With PBEsol, we obtain for Cd3SeTe2 (space group P63mc) a softest optical mode frequency at q = 0 (negative if unstable) of 18.30 cm-1, an isotropic average of the lattice thermal conductivity tensor at 300 K of 3.672 W/mK, a lattice thermal conductivity perpendicular to the c axis at 300 K of 3.750 W/mK, a lattice contribution to the c-axis thermal conductivity at 300 K of 3.517 W/mK and a mean phonon thermal conductivity κ_ph at 300 K, excluding phonon-isotope scattering of 3.722 W/mK. Calculations on TaCo2Ir (space group P4/mmm) with r2SCAN (remark: metallic, and in good metals electrons carry most of the heat) yield a Pugh ratio (K/G) of 1.99, a compressional wave velocity of 5.27 km/s, a sound velocity v_T (shear mode) of 2.89 km/s, a Debye-averaged speed of sound of 3.22 km/s, a θ_D of 408 K and an amorphous limit of the lattice thermal conductivity of 1.1 W/mK. Calculations on NiFeNbAs (space group Pnma) with r2SCAN+rVV10 yield a ρ_calc of 8.67 g/cc, an energy relative to the most stable decomposition products of 100 meV/atom, a cohesive energy of 5.28 eV atom⁻¹ and an electronic DOS g(E_F) of 0.54 per eV per atom. With r2SCAN, we obtain for Pd2Ag5Au5 (space group C2/m) an unscreened plasma energy of the conduction electrons of 6.43 eV, a minimum unscreened plasma energy over polarizations of 6.00 eV, a −Re(ε)/Im(ε) at a wavelength of 633 nm of 1.0, a percentage of solar radiation absorbed by an opaque slab of 27 %, a VLT (10 nm film) of 38 % and a bandwidth of hyperbolic dispersion of 0.00 eV. Calculations on C16H14CdO7 (space group P-1) with HSE06 yield a computed energy gap of 3.69 eV. Calculations on Cr replacing In in InCa3P3 (space group Pnma) (under the most favorable growth conditions for the defect) with r2SCAN with HSE06 band edges yield a formation energy for E_F in the middle of the band gap of 0.40 eV. With PET-OMAD-S (machine-learned potential), we obtain for CuRh (space group P4/nmm) a mean atomic volume of 12.6 Å³ per atom. Calculations on Al2Mo3Si4 (space group C2) with r2SCAN yield a compression modulus of 200 GPa. Calculations on Ce2CuGe6 (space group Amm2) with r2SCAN yield a μ_0M_s of 0.055 T and a spin polarization at the Fermi level of 33 %. With r2SCAN, we obtain for Y14CsGe12Te2 (space group Immm) a computed energy gap of 0.00 eV. Calculations on Li3Zr3TiNi4In3Pb (space group Cm) (temperature: 300, bands: hse06, carriers: holes, doping: 19) with phonons at Γ and the response to a field (r2SCAN) yield a total (electronic + ionic) dielectric constant passed to AMSET of 32.5 and an effective phonon energy for polar optical scattering of 28 meV. With r2SCAN, we obtain for V2Ta4Si3C3 (space group C2/c) a mean Bader charge on tantalum atoms of 1.49 e, a mean Bader charge on vanadium atoms of 1.22 e, a mean Bader charge on silicon atoms of -0.90 e and a mean Bader charge on carbon atoms of -1.90 e. Calculations on C12H15N3O (space group P-1) with r2SCAN+rVV10 yield a compression modulus of 12 GPa. Calculations on Sc4N3 (space group R-3m) with r2SCAN yield a 11 component of the elastic stiffness tensor in Voigt notation of 335 GPa, a 12 component of the elastic stiffness tensor in Voigt notation of 80.0 GPa, a 13 component of the elastic stiffness tensor in Voigt notation of 51.4 GPa, a 33 component of the elastic stiffness tensor in Voigt notation of 268 GPa, a 44 component of the elastic stiffness tensor in Voigt notation of 52.8 GPa and a 14 component of the elastic stiffness tensor in Voigt notation of 12.0 GPa. Calculations on Tm replacing Li in TaLi5O5 (space group C2/m) (Wyckoff 4i, at 0.29 0 0.15 in direct coordinates) with r2SCAN with HSE06 band edges (remark: further charges may be stable) yield a ZPL (h⁺ capture at q = +1) of 4.39 eV, a reorganisation energy λ for hole capture by a centre of charge +1 of 1.20 eV, a mean energy of the phonons coupled to hole capture by a centre of charge +1 of 65 meV, a lower bound on the Huang–Rhys factor S for hole capture in charge state +1 of 18.3 and a peak photon energy emitted if hole capture by the +1 charge state is radiative of 3.19 eV. With r2SCAN, we obtain for Rb2Zn3S4 (space group Ibam) (at 300 K) a 3rd-order/2nd-order force ratio in percent for thermal displacements with classical statistics of 24, a 4ph percentage of the scattering rate of heat-carrying modes of 15 and a coherence contribution to lattice thermal conductivity in percent of 13.